{"compound": "InGaN2", "space_group": "#160", "system": "-1% isotropic strain within the (0001) plane", "method": "PBEsol on HSE06 bands + spin-orbit coupling", "electron mobility at 300 K (mean over directions) [cm²/(V s)]": 2961, "electron mobility at 300 K (in the strained plane, on average) [cm²/(V s)]": 2864, "electron mobility at 300 K (normal to the strained plane) [cm²/(V s)]": 3156, "hole mobility at 300 K (mean over directions) [cm²/(V s)]": 91.25, "hole mobility at 300 K (in the strained plane, on average) [cm²/(V s)]": 119.2, "hole mobility at 300 K (normal to the strained plane) [cm²/(V s)]": 35.38}
{"compound": "InGeSbS", "space_group": "#156", "method": "PBEsol on HSE06 bands + spin-orbit coupling", "electron mobility at 300 K (mean over directions) [cm²/(V s)]": 1631, "electron mobility at 300 K (in the basal plane) [cm²/(V s)]": 1349, "electron mobility at 300 K (along c) [cm²/(V s)]": 2193, "hole mobility at 300 K (mean over directions) [cm²/(V s)]": 358.9, "hole mobility at 300 K (in the basal plane) [cm²/(V s)]": 178.6, "hole mobility at 300 K (along c) [cm²/(V s)]": 719.4}
{"compound": "Ga2S3", "space_group": "#44", "system": "+1% isotropic strain within the (001) plane", "method": "PBEsol on HSE06 bands + spin-orbit coupling", "electron mobility at 300 K (mean over directions) [cm²/(V s)]": 218.3, "electron mobility at 300 K (in the strained plane, on average) [cm²/(V s)]": 214.3, "electron mobility at 300 K (normal to the strained plane) [cm²/(V s)]": 226.4, "hole mobility at 300 K (mean over directions) [cm²/(V s)]": 11.64, "hole mobility at 300 K (in the strained plane, on average) [cm²/(V s)]": 14.21, "hole mobility at 300 K (normal to the strained plane) [cm²/(V s)]": 6.495, "experimental value": "unstrained Ga2S3 (β, hexagonal, P63mc): electron mobility 28 cm²/(V s)"}
{"compound": "rutile GeO2", "method": "PBEsol on HSE06 bands + spin-orbit coupling", "electron mobility at 300 K (mean over directions) [cm²/(V s)]": 426.3, "electron mobility at 300 K (in the basal plane) [cm²/(V s)]": 376.3, "electron mobility at 300 K (along c) [cm²/(V s)]": 526.3}
{"compound": "LiZn2AlO4", "space_group": "#121", "method": "PBEsol on HSE06 bands + spin-orbit coupling", "electron mobility at 300 K (mean over directions) [cm²/(V s)]": 149.9, "electron mobility at 300 K (in the basal plane) [cm²/(V s)]": 146.2, "electron mobility at 300 K (along c) [cm²/(V s)]": 157.3}
{"compound": "trigonal Se", "system": "shear strain of +3.38% between the [0001] and [1-100] directions", "method": "PBEsol on HSE06 bands + spin-orbit coupling", "electron mobility at 300 K (mean over directions) [cm²/(V s)]": 302.8, "hole mobility at 300 K (mean over directions) [cm²/(V s)]": 98.08, "experimental value": "unstrained Se (P3121): electron mobility 2 cm²/(V s) (293 K); unstrained Se (trigonal, P3121): hole mobility 5 cm²/(V s) (approximate value)"}
{"compound": "MgZn2Se2Te", "space_group": "#156", "method": "PBEsol on HSE06 bands + spin-orbit coupling", "electron mobility at 300 K (mean over directions) [cm²/(V s)]": 612.6, "electron mobility at 300 K (in the basal plane) [cm²/(V s)]": 610.0, "electron mobility at 300 K (along c) [cm²/(V s)]": 617.7, "hole mobility at 300 K (mean over directions) [cm²/(V s)]": 40.95, "hole mobility at 300 K (in the basal plane) [cm²/(V s)]": 61.12, "hole mobility at 300 K (along c) [cm²/(V s)]": 0.622}
{"compound": "CdInPSe", "space_group": "#160", "system": "uniaxially strained by -4.5% along [0001]", "method": "PBEsol on HSE06 bands + spin-orbit coupling", "electron mobility at 300 K (mean over directions) [cm²/(V s)]": 1847, "electron mobility at 300 K (along the stress) [cm²/(V s)]": 1519, "electron mobility at 300 K (across the stress, on average) [cm²/(V s)]": 2010, "hole mobility at 300 K (mean over directions) [cm²/(V s)]": 145.7, "hole mobility at 300 K (along the stress) [cm²/(V s)]": 314.3, "hole mobility at 300 K (across the stress, on average) [cm²/(V s)]": 61.42}